Calculated properties

When GeSn2N4 (space group Pm) is calculated with DFT-PBEsol, the unit-cell volume (Z = 2) is 207.9 Å³ and the volume per atom is 14.85 Å³.
When NiRh2Zn3 (space group P-3m1) is calculated with DFT-r2SCAN, the volume of the conventional unit cell (Z = 2) is 153.2 Å³.
When YSc3Al2N6 (space group Pmm2) is calculated with DFT-PBE, the conventional cell volume is 134.3 Å³ and the number of formula units Z is 1.
When LiPd2GaO6 (space group C2/c) is calculated with DFT-r2SCAN, the unit cell volume (Z = 4) is 456.4 Å³.